DFT results

Pd2CoSn4 [C2/m] by PBEsol -> atomic volume 19 Å3/atom
AgCu6VMo5O24 [P1] by r²SCAN+U -> electric field gradient V_zz at Ag 16.4 ×10²¹ V/m², (V_xx − V_yy)/V_zz at the Ag site 0.08, electric field gradient V_zz at V -2.21 ×10²¹ V/m², (V_xx − V_yy)/V_zz at the V site 0.46, V quadrupolar coupling magnitude 2.78 MHz, V NQR frequency ν_NQR (highest line) 0.583 MHz
Mg2VO3 [P-3m1] by r²SCAN+U -> modulus of elasticity in shear 125 GPa, modulus of elasticity in tension 303 GPa
Pt3Rb [No. 59] by r2SCAN -> electric field gradient V_zz at Rb -8.87 ×10²¹ V/m², (V_xx − V_yy)/V_zz at the Rb site 0.06, Rb quadrupolar coupling magnitude 28.6 MHz, Rb NQR frequency ν_NQR (highest line) 14.3 MHz